{"formula": "ZrVO4F", "sg": "C2/m, No. 12", "xc": "r2SCAN shifted to the HSE06 gap", "refractive index at 589 nm (along b)": 1.99, "refractive index at 589 nm (at 4° from a)": 2.09, "refractive index at 589 nm (nearly perpendicular to the ab plane)": 2.15}